Q: What does r²SCAN give for Al3B2As5 [Imm2] (remark: doubtful: two programs disagree under PBEsol)?
A: The unit-cell parameter b is 18.71 Å.